DFT results

r2SCAN+DMFT at 600 K with a fixed double counting predicts that ZrNbMn$_{3}$Si in P$\bar{3}$m1 (double counting: fixed, bands: r2scan, kelvin: 600) has a magnetic-ion contribution to the states at the poorer edge of the DMFT gap (0 if there is no gap or a wide band sets it) of 0.00 %.
r²SCAN predicts that TaVMoFe in F$\bar{4}$3m has a D(E$_{F}$) with spin-orbit interaction of 0.56 per eV per atom.
r2SCAN with HSE06 band edges gives molybdenum in contact with boron arsenide (001) (remark: this method failed a lab check: a barrier's change between two contacts on one III–V crystal; this method failed a lab check: a barrier's change between two nitrides or other such compounds on Si or Ge) an electron Schottky barrier of 1.26 eV and a hole Schottky barrier of 0.50 eV.
r2SCAN with HSE06 band edges predicts that lanthanum monosilicide in contact with Cd$_{2}$SeTe(001) (remark: this method failed a lab check: a barrier's change between two contacts on one III–V crystal; this method failed a lab check: a barrier's change between two nitrides or other such compounds on Si or Ge) has an electron Schottky barrier of -0.260 eV and a hole Schottky barrier of 1.36 eV.
r²SCAN predicts that the (110) facet of B2 RuGa in Pm$\bar{3}$m has a WF of 4.73 eV.
AK13 predicts that C$_{7}$H$_{3}$F$_{2}$P in P2$_{1}$/m has a theoretical lowest direct bandgap of 2.925 eV.
r2SCAN+U+rVV10 gives the (20-3) surface of CuSiO3 in C2/m a specific surface energy of 0.15 J m-2.
r2SCAN+rVV10 gives FeInUSe$_{3}$ in Cmcm a theoretical band gap of the insulating spin channel of 1.77 eV.